trigonal NaLiIBr in P3m1 by a calculation of Eu²⁺'s light (r2SCAN+U ΔSCF and a learned potential's force constants for a structure that it relaxed and DFT didn't) → width of Eu²⁺'s emission band at 300 K 157 meV